At the DFT (r2SCAN) level, the (010) surface of SnSi3 in Fmm2 (9.6 Å film, hydrogen-capped) shows an E_vac − E_VBM of 4.6 eV. According to optB88-vdW, a sheet of AlS has an E_vac − E_VBM of 6.3 eV. At the DFT (r2SCAN) level, zinc-blende BAs (110) (thickness t = 10.2 Å) shows an E_vac − E_VBM of 5.4 eV. At the DFT (LDA) level, the (11-20) surface of Al2PAs in R3m (11.9 Å film) shows an E_vac − E_VBM of 5.7 eV. At the r2SCAN+rVV10 level, Ba(OH)₂ (101) in #5 shows an E_vac − E_VBM of 4.9 eV. According to DFT-PBEsol, the (10-10) surface of K2TiF6 in P-3m1 (14.8 Å film) has an E_vac − E_VBM of 7.4 eV. According to HSE06@PBE, a two-dimensional structure of AsN in #36 (2-layer) has an E_vac − E_VBM of 5.5 eV. According to PBE+rVV10L, a two-dimensional structure of molybdomenite (PbSeO₃) (2-layer) has an E_vac − E_VBM of 5.9 eV. According to PBE0@PBE, the (110) surface of zinc-blende GaN in F-43m (9.6 Å film) has an E_vac − E_VBM of 7.0 eV. In the lab, GaN (P63mc) shows a surface ionisation energy of 7.5 eV (p-type; sum of electron affinity and band gap). According to vdW-DF-cx, a sheet of WSeTe (remark: doubtful) has an E_vac − E_VBM of 4.7 eV. At the DFT-PBE level, a two-dimensional structure of ordered CdS₀.₅Se₀.₅ (remark: doubtful) shows an E_vac − E_VBM of 5.1 eV. At the DFT-PBE level, a two-dimensional structure of ZnGeCl₆ shows an E_vac − E_VBM of 7.7 eV. According to DFT (LDA), orthorhombic ZnSb (010) in #61 (thickness t = 11.7 Å) has an E_vac − E_VBM of 4.6 eV. According to r2SCAN+rVV10, BaMg₂P₂ (01-11) in #164 has an E_vac − E_VBM of 3.8 eV. According to revPBE+D3(BJ), the (11-20) surface of Mg2HgZn2Te5 in R3m (9.0 Å film) has an E_vac − E_VBM of 5.3 eV. According to DFT-PBEsol, a (11-20)-oriented slab of LiGaS₂ (thickness ≈ 8 Å, indices referred to the ordered cell, Te substituted for the outermost S) has an E_vac − E_VBM of 5.8 eV.